formula & symmetry & functional & remark & result \\
\hline
Ag$_{2}$Na$_{3}$Cl$_{5}$ & C2/m, monoclinic & PBE & - & volume of the unit cell 452.9 Å³; number of formula units Z 2; volume per atom 22.64 Å³ \\
Ti$_{2}$Ga$_{2}$O$_{7}$ & P2$_{1}$/c, monoclinic & r2SCAN & - & unit-cell volume 275.7 Å³; number of atoms in the cell 22 \\
Pb$_{4}$SnS$_{2}$Te$_{3}$ & Cm, monoclinic & r2SCAN-L & - & cell volume 632.2 Å³; number of atoms in the cell 20 \\
BiTeI & P63mc & r2SCAN+D3(BJ) & - & unit-cell volume 232.0 Å³; number of formula units Z 2 \\
SnCd$_{2}$S$_{2}$Se & P3m1, trigonal & PBEsol & - & unit cell volume 131.0 Å³; number of formula units Z 1; volume per atom 21.84 Å³ \\
Ti3TaGa2C2 & P3m1 & PET-MAD-S 1.6 (machine-learned potential) & - & volume of the unit cell 109.6 Å³; number of atoms in the cell 8 \\
Ag2HgGeSe4 & Pmn21 & r2SCAN & - & volume of the conventional unit cell (16 atoms) 425.0 Å³; volume per atom 26.56 Å³ \\
Fe4Pd3Pt2 & Imm2 & PBEsol & - & conventional cell volume (18 atoms) 242.7 Å³ \\
MnCuO$_{2}$ & C2/m, monoclinic & RPBE & - & conventional cell volume (Z = 2) 99.36 Å³ \\
Ta$_{3}$GaN$_{6}$ & Cm, monoclinic & r2SCAN & - & unit cell volume (Z = 2) 279.0 Å³; volume per atom 13.95 Å³ \\
Sn$_{2}$CaBaTe$_{2}$O$_{12}$ & P312, trigonal & r2SCAN & - & unit cell volume 526.3 Å³; number of formula units Z 2 \\
Pt$_{2}$S$_{3}$Te & P3m1, trigonal & HSE06+D3(BJ) & doubtful: it relaxed to a cell whose proportions differ from the given one's by over 8% & cell volume 108.7 Å³; number of formula units Z 1 \\
ordered LaIn$_{0.5}$Ga$_{0.5}$ & P4/mmm, tetragonal & WC & - & cell volume 112.2 Å³; number of atoms in the cell 4 \\
pyrochlore Sn$_{2}$Bi$_{2}$O$_{7}$ & Fd$\bar{3}$m, cubic & PBEsol & - & unit cell volume (Z = 8) 1195 Å³ \\
Cu$_{3}$Ni$_{2}$ & C2/m, monoclinic & EAM (force field) & - & unit cell volume 115.8 Å³; number of atoms in the cell 10 \\
KSnAs & P63mc & r2SCAN+rVV10 & - & unit-cell volume 186.0 Å³; number of formula units Z 2 \\
ZrTe$_{2}$ & P$\bar{3}$m1, trigonal & LDA & - & cell volume V (3 atoms) 85.03 Å³; volume per atom 28.34 Å³ \\
ordered Li$_{2}$Sn$_{0.5}$Si$_{0.5}$S$_{3}$ & Cm, monoclinic & HISS & - & unit cell volume 496.2 Å³; number of atoms in the cell 24; volume per atom 20.67 Å³ \\
MgNaF$_{3}$ & R$\bar{3}$c, rhombohedral & r2SCAN0 & - & volume of the conventional unit cell (hexagonal axes) 332.7 Å³; number of atoms in the cell 30; volume per atom 11.09 Å³ \\
ZrTaB$_{4}$ & P6/mmm, hexagonal & LAK & - & unit cell volume (6 atoms) 58.99 Å³ \\
NiCaNa & P$\bar{3}$m1, trigonal & r2SCAN & - & cell volume V (Z = 2) 179.0 Å³; volume per atom 29.83 Å³ \\
Ru3Be & R-3m & r2SCAN & - & conventional cell volume (hexagonal axes) 299.8 Å³; number of atoms in the cell 24 \\
Ga$_{2}$CdSc$_{3}$ & P4/mmm, tetragonal & GAM & - & unit cell volume (Z = 1) 121.0 Å³ \\
Sn$_{3}$SiGe$_{4}$ & P$\bar{4}$3m, cubic & PBEsol & - & conventional cell volume 212.0 Å³; number of formula units Z 1; volume per atom 26.50 Å³ \\
LiBC$_{2}$ & Cmcm, orthorhombic & r2SCAN & - & cell volume (32 atoms) 262.4 Å³ \\
PaNS & P4/nmm, tetragonal & r2SCAN+D4 & - & volume of the conventional unit cell (6 atoms) 97.50 Å³ \\
PtSi & P213 & PBE & - & unit cell volume 121.6 Å³; number of atoms in the cell 8 \\
V$_{3}$Fe$_{2}$O$_{8}$ & Cmc2$_{1}$, orthorhombic & r2SCAN+U & - & cell volume V (Z = 4) 554.8 Å³ \\
Y$_{4}$Ba$_{3}$O$_{9}$ & R3, rhombohedral & r2SCAN & doubtful & volume of the conventional unit cell (hexagonal axes, Z = 3) 818.7 Å³; volume per atom 17.06 Å³ \\
Al$_{2}$N$_{10}$ & R$\bar{3}$m, rhombohedral & r2SCAN & - & conventional cell volume (hexagonal axes) 1224 Å³; number of atoms in the cell 36 \\
Lu$_{2}$S$_{3}$ & Fddd, orthorhombic & LDA & - & cell volume V 1795 Å³; number of atoms in the cell 80 \\
NbCu$_{2}$LiS$_{4}$ & P$\bar{4}$2m, tetragonal & r2SCAN & - & unit cell volume (Z = 1) 181.9 Å³ \\